Simulation summary

r2SCAN+rVV10 gives a (10-14)-oriented CsEuS2 surface (R-3m) (outermost layer S, subsurface CsEu) a surface formation energy of 0.44 J/m2.